First-principles data

| crystal | symmetry | theory | remark | result |
|---|---|---|---|---|
| AcZn3P3 | Pnma | r2SCAN+rVV10 | - | unit cell volume (28 atoms) 563.6 Å³; volume per atom 20.13 Å³ |
| GeOsS | No. 31 | DFT-r2SCAN | - | unit cell volume 289.1 Å³; number of formula units Z 6; volume per atom 16.06 Å³ |
| LaYO3 | No. 187 | DFT-PBEsol | - | cell volume V (5 atoms) 101.2 Å³ |
| Fe | I4/mmm | DFT-PBE | - | unit cell volume 21.53 Å³; number of atoms in the cell 2 |
| TiSnSe4 | C2/m | r2SCAN+D3(BJ) | - | conventional cell volume (Z = 2) 291.3 Å³ |
| K2Y2GeTe5 | No. 160 | r2SCAN+rVV10 | - | conventional cell volume (hexagonal axes, 30 atoms) 1003 Å³ |
| Cs2Sn(IO3)6 | No. 148 | DFT-r2SCAN | - | unit cell volume (hexagonal axes, Z = 3) 1416 Å³ |
| Pd2In3 | No. 164 | r2SCAN+rVV10 | - | cell volume V (5 atoms) 98.35 Å³ |
| hcp Ni | - | DFT-PBEsol | - | volume of the conventional unit cell (2 atoms) 20.83 Å³ |
| NbMn8Fe3 | No. 156 | DFT-PBEsol | doubtful | unit-cell volume 134.5 Å³; number of atoms in the cell 12 |
| Nb5In3 | No. 65 | HISS | - | volume of the unit cell (Z = 2) 301.7 Å³; volume per atom 18.85 Å³ |
| In8NAs4Sb3 | No. 160 | PET-OMat-S (machine-learned potential) | - | cell volume (hexagonal axes) 1461 Å³; number of formula units Z 3 |
| Pd4Se | No. 114 | SevenNet-0 (machine-learned potential) | - | conventional cell volume (10 atoms) 163.1 Å³ |
| ScHf2Nb | Pmm2 | DFT-PBE | - | cell volume (4 atoms) 86.23 Å³ |
| CdCu5O6 | No. 156 | DFT-PBE | - | cell volume V (12 atoms) 149.4 Å³; volume per atom 12.45 Å³ |
| Ni8Pt6Zn | No. 2 | DFT-r2SCAN | - | volume of the unit cell (Z = 1) 192.2 Å³ |